PBE+D3(BJ) run on trigonal V2Se3Te in #156 finished: volume of the unit cell = 239.7 Å³, number of formula units Z = 2
vdW-DF2 run on tetragonal Mg4Rb2KCsP4 in #107 finished: unit-cell volume = 681.9 Å³, number of formula units Z = 2
Stillinger-Weber (force field) run on Zn2SSe in R3m finished: volume of the unit cell (hexagonal axes, 12 atoms) = 257.1 Å³
RPBE run on tetragonal Ru2CeSi2 in #139 finished: unit cell volume (10 atoms) = 174.2 Å³
r²SCAN run on orthorhombic Sc8AsPBi6 in #71 finished: unit cell volume = 806.4 Å³, number of formula units Z = 2
PET-OMat-S (machine-learned potential) run on tetragonal PdNiRh8Ti6 in #139 finished: volume of the conventional unit cell (Z = 2) = 468.4 Å³
optB86b-vdW run on Ca2LaP2 in P-3m1 finished: volume of the conventional unit cell (Z = 1) = 155.8 Å³
r²SCAN run on tetragonal Zn6Ge5SiAs12 in #82 finished: conventional cell volume = 1072 Å³, number of atoms in the cell = 48
PBEsol run on chalcopyrite manganese germanium diarsenide finished: volume of the unit cell (Z = 4) = 358.4 Å³
GFN1-xTB (tight binding) run on Ga4Al3Sb2As5 in Imm2 finished: volume of the unit cell = 679.8 Å³, number of formula units Z = 2
PBEsol run on tetragonal In3Y7N2 in #139 finished: volume of the conventional unit cell = 560.9 Å³, number of atoms in the cell = 24, volume per atom = 23.37 Å³
SCAN+rVV10 run on trigonal ZnGa2Ni3 in #164 finished: unit cell volume (6 atoms) = 69.28 Å³
r²SCAN run on MnP-type RhSb finished: cell volume V (Z = 4) = 149.0 Å³, volume per atom = 18.63 Å³
r²SCAN run on KH2OCl in Pmma finished: unit-cell volume (10 atoms) = 184.2 Å³, volume per atom = 18.42 Å³
PET-OMat-S (machine-learned potential) run on delta-Pd2Al3 in P-3m1 finished: unit cell volume (Z = 1) = 81.31 Å³
MS-B86bl run on cubic PdErAs in #216 finished: unit cell volume = 252.0 Å³, number of atoms in the cell = 12